{"compound": "SnSc3K3S8", "space_group": "R-3m, rhombohedral", "system": "600 K", "method": "DFT-r2SCAN", "median free path (heat carriers) [nm]": 11, "median speed (heat carriers) [km/s]": 2.9, "median lifetime (heat carriers) [ps]": 3.5}